First-principles data

formula  space group  system  theory  remark  result
monoclinic SrLaNiRuO6  #7  at 600 K  r2SCAN+U  -  κL along a in a single 100 nm grain 1.8 W/m·K; lattice thermal conductivity along the b axis within a single 100 nm grain 1.7 W/m·K; c-axis lattice thermal conductivity of a single 100 nm grain 1.8 W/m·K
hexagonal LaSeF  #187  hole carriers  r2SCAN + spin-orbit coupling  -  Seebeck coefficient S at T = 300 K and doping concentration 1e+18 cm⁻³ 473 μV/K; Seebeck coefficient S at T = 300 K and doping concentration 1e+19 cm⁻³ 284 μV/K; Seebeck coefficient S at T = 300 K and doping concentration 1e+20 cm⁻³ 141 μV/K; Seebeck coefficient S at T = 300 K and doping concentration 1e+21 cm⁻³ 48 μV/K
ErPd2Si  Pnma  -  r2SCAN  -  N(EF) 0.31 per eV per atom
cubic Cs2NaGdBr6 (cesium sodium gadolinium bromide)  #225  -  r2SCAN  the magnetic order is undecided  site magnetic moment (max.) 6.97 Bohr magnetons; saturation magnetization 0.22 T; magnetic energy difference ΔE = E_other − EFM (lowest-energy other order) 0.0 meV per magnetic atom
KOsOBr4  C2/m  -2.4% uniaxial strain along [001], other dimensions held  r2SCAN+D3(BJ)  -  average distance from each atom to its closest neighbor 2.424 Å; d_min(Br–first shell) 2.495 Å; distance from Br to its farthest first-shell neighbor 2.522 Å
alpha-quartz SiO2  -  complex formed by an interstitial lithium atom and magnesium replacing silicon  HSE06  the host may rearrange around Mg_Si–Li_i(+2); shallow levels aren't counted  highest thermodynamically stable charge state 2 e
monoclinic Cu2SeF  #12  -  r2SCAN  -  principal component of the electric field gradient at the selenium site 7.55 ×10²¹ V/m²; EFG asymmetry parameter η at the Se site 0.31; principal component of the electric field gradient at the fluorine site 5.90 ×10²¹ V/m²; EFG asymmetry parameter η at the F site 0.25
orthorhombic Pd2Se3 (palladium selenide)  #59  -  r2SCAN + spin-orbit coupling  -  spin-splitting energy ΔE (VB) 0.00 meV; valence-band spin-splitting strength αv 0.00 eV Å; spin-orbit-induced spin splitting in the conduction band 0.00 meV; spin-splitting coefficient α for conduction electrons 0.00 eV Å
orthorhombic Nb2CoSi2 (niobium cobalt silicide)  #71  -  r2SCAN  -  magnetic moment on the cobalt atom 0.41 Bohr magnetons
monoclinic CsAuI4O12  #5  nitrogen replacing oxygen (site 3 of 6), 8.33% N  PBEsol  -  net spin magnetisation per cell 1 Bohr magnetons; largest on-site spin moment 0.619 Bohr magnetons
rhombohedral Ca3PuBr8 (calcium plutonium bromide)  #166  -  r2SCAN+rVV10  -  energy above the ground-state hull 23 meV atom⁻¹; cohesive energy Ec 4.01 eV/atom; density 4.23 g cm⁻³; formation energy with SOC -2.122 eV/atom
WTeO6  R-3  -  r2SCAN  -  hole eff. mass (ab plane) 4.1 m_e; mh* (∥ c) 2.4 m_e
hexagonal intermetallic LuCuIn(10-10)  #189  outermost layer LuCuIn, subsurface In  r2SCAN  -  WF 4.11 eV
luzonite-type In0.25Ga0.75P  #215  -  DD-RSH-CAM with spin-orbit coupling  -  computed VBM–CBM gap 2.14 eV
C28H16Br4N4  P-1  -  r2SCAN+rVV10  -  CBM effective mass 3.20 m_e
SrZnO2  P3121  -  PBEsol  -  enthalpy of formation -2.13 eV/atom